{"compound": "Pd5BiAs", "space_group": "P4/mmm, tetragonal", "method": "r²SCAN", "average Bader charge of Pd [e]": -0.15, "average Bader charge of Bi [e]": 0.58, "average Bader charge of As [e]": 0.19}
{"compound": "YPd4Au5", "space_group": "C2/m, monoclinic", "method": "r²SCAN", "average Bader charge of Y [e]": 1.84, "average Bader charge of Pd [e]": -0.11, "average Bader charge of Au [e]": -0.28}
{"compound": "MgZnSi", "space_group": "Pnma, orthorhombic", "method": "r²SCAN", "average Bader charge of Mg [e]": 1.61, "average Bader charge of Zn [e]": -0.02, "average Bader charge of Si [e]": -1.58}
{"compound": "AmZn5", "space_group": "P6/mmm, hexagonal", "method": "r²SCAN", "average Bader charge of Am [e]": 1.13, "average Bader charge of Zn [e]": -0.23}
{"compound": "Pd6GaSn", "space_group": "P4/mmm", "method": "r²SCAN", "average Bader charge of Pd [e]": -0.26, "average Bader charge of Ga [e]": 0.68, "average Bader charge of Sn [e]": 0.89}
{"compound": "Sr3Pb3Cu3O8Cl", "space_group": "Pm, monoclinic", "method": "r2SCAN+U+rVV10", "average Bader charge of Sr [e]": 1.60, "average Bader charge of Pb [e]": 1.20, "average Bader charge of Cu [e]": 0.91, "average Bader charge of O [e]": -1.29, "average Bader charge of Cl [e]": -0.83}
{"compound": "K4Np3MoO12", "space_group": "C2/m", "method": "r2SCAN+U", "average Bader charge of K [e]": 0.85, "average Bader charge of Np [e]": 2.78, "average Bader charge of Mo [e]": 2.05, "average Bader charge of O [e]": -1.15}
{"compound": "La2Zn3Ge4", "space_group": "Cmce", "method": "r²SCAN", "average Bader charge of La [e]": 1.43, "average Bader charge of Zn [e]": 0.11, "average Bader charge of Ge [e]": -0.79}